Computed values

At the r2SCAN+rVV10 level, Au2TlBi2 [P4/nmm] shows a density of 12.23 g/cm³, a formation energy with respect to competing phases of 80 meV/atom, a cohesive energy per atom of 2.95 eV/atom and an electronic density of states at the Fermi level N(EF) of 0.43 per eV per atom.